DFT results

Within DFT (PBEsol), Mg$_3$GeN$_3$ (R$\bar{3}$) is found to have a static permittivity of 13.

Ba$_3$GdInS$_6$ (R$\bar{3}$c) was studied in r2SCAN+rVV10 and HSE06, where its static permittivity equals 15.

SrLaCuSe$_2$S (Cmcm) was studied in r2SCAN and r2SCAN+rVV10, where its static permittivity equals 14.

Within r2SCAN meta-GGA, GaPOS$_3$ (P1) (uniaxial strain ∥ [001]: -2.4%) is found to have a static permittivity of 7.

PbBAsO5 (P31) was studied in r2SCAN meta-GGA, where its static permittivity equals 18.

Sr2SiO4 (Fddd) was studied in r2SCAN meta-GGA, where its static permittivity equals 8.

Within r2SCAN+D3(BJ), SrMg$_2$As$_2$O$_8$ (R$\bar{3}$) is found to have a static permittivity of 13.

Within r2SCAN meta-GGA, bixbyite In2O3 (Ia-3) is found to have a static permittivity of 10.

Within r2SCAN meta-GGA, SnBrF (P2$_1$/c) is found to have a static permittivity of 17.

SrZnOTe (P63mc) was studied in AM05, where its static permittivity equals 12.

Within r2SCAN and r2SCAN+rVV10, TlTbTe2 (R-3m) is found to have a static permittivity of 20.

Within r2SCAN+U and HSE06, beta-lithium vanadyl arsenate is found to have a static permittivity of 10.

Within r2SCAN+U and HSE06, Ti$_3$V$_2$O$_9$ (C2/c) is found to have a static permittivity of 46.

Within r2SCAN meta-GGA, double perovskite Sr$_2$InTaO$_6$ is found to have a static permittivity of 22.

Within DFT (PBEsol), Si2CN4 (Aea2) (+2.25% shear strain between [001] and [100]) is found to have a static permittivity of 7.

Sr2OBr2 (Ibam) was studied in DFT (PBEsol), where its static permittivity equals 10.

NaErO$_2$ (R$\bar{3}$m) was studied in r2SCAN meta-GGA, where its static permittivity equals 13.

BeHgZnS$_3$ (Imm2) (+0.75% isotropic strain within the (100) plane) was studied in DFT (PBEsol) (remark: doubtful), where its static permittivity equals 14.

Within r2SCAN meta-GGA, KBrF4 (I4/mcm) is found to have a static permittivity of 6.

Within r2SCAN meta-GGA, Ta$_3$Sb(PO$_4$)$_6$ (R3) is found to have a static permittivity of 12.

HfSn$_2$GeO$_8$ (Cmmm) was studied in DFT (PBEsol), where its static permittivity equals 17.

K$_2$PdSe$_2$ (Immm) was studied in r2SCAN and r2SCAN+rVV10, where its static permittivity equals 9.

dwornikite (NiSO$_4$·H$_2$O) was studied in r2SCAN+U and HSE06, where its static permittivity equals 6.

Within r2SCAN and r2SCAN+rVV10, Rb$_2$SiS$_3$ (C2/m) is found to have a static permittivity of 6.

Sr$_2$RhRuO$_8$ (P1) was studied in r2SCAN and HSE06, where its static permittivity equals 18.

Within r2SCAN meta-GGA, SrLaAsS (R3m) (sheared by +5.4% between the [11$\bar{2}$0] and [0001] axes) is found to have a static permittivity of 21.

InGaAlBAs$_4$ (I$\bar{4}$) was studied in r2SCAN meta-GGA, where its static permittivity equals 13.

Within r2SCAN meta-GGA, LiN$_3$ (lithium azide) (C2/m) is found to have a static permittivity of 9.

Within r2SCAN meta-GGA, Rb$_2$KTcO$_4$ (I$\bar{4}$) is found to have a static permittivity of 8.

ZnF2 (Pbcn) was studied in r2SCAN meta-GGA, where its static permittivity equals 8.

Sr$_4$ZrPb$_3$O$_{12}$ (P$\bar{1}$) (+1.6% isotropic strain within the (010) plane) was studied in DFT (PBEsol), where its static permittivity equals 32.

Within r2SCAN meta-GGA, half-Heusler TaIrGe is found to have a static permittivity of 24.